Calculated properties

r2SCAN predicts that O8 Pr3 Re1 (No. 14) (remark: 4f levels left out) has a gap slope with pressure of -12.3 meV/GPa, a theoretical gap slope with log volume of 1.69 eV, a theoretical least direct gap slope with log volume of 1.86 eV and a hydrostatic bulk modulus of 137 GPa.
r²SCAN+rVV10 gives Li2BaThBr8 (P2/m) a distance to the next valence band of 0.01 eV.
r²SCAN with HSE06 band edges predicts that interstitial Sc in Sc2Se3 (Fddd) (in the growth that favours it most) (remark: further charges may be stable) has a formation energy with Fermi level at valence band top (charge +3) of -3.60 eV, a formation energy with Fermi level at valence band top (charge +2) of -2.28 eV, a formation energy with Fermi level at valence band top (charge +1) of -0.88 eV and a formation energy with Fermi level at valence band top (charge 0) of 0.56 eV.
HSE06 predicts that AuInSe2 (I-42d) has a formation energy of -0.40 eV per atom.
r2SCAN predicts that SrMg2RuGa (P4/mmm) has a field gradient Vzz (Ga) of -17.5 ×10²¹ V/m², a field gradient's asymmetry (Ga) of 0.00, a quadrupole coupling size (Ga) of 72.3 MHz and a highest NQR line (Ga) of 36.2 MHz.
r2SCAN gives Hf2 P3 (No. 63) a formation energy of -0.92 eV per atom.
r2SCAN predicts that Pt1 Ta5 (No. 12) has a shear modulus of 82.3 GPa, a Young's modulus of 220 GPa, a Poisson ratio of 0.34, a density of 17.4 g/cm³, a hydrostatic bulk modulus of 226 GPa and a universal anisotropy index of 0.15.
PBE+U gives Co2 Na7 O6 (No. 15) a formation energy of -1.43 eV per atom.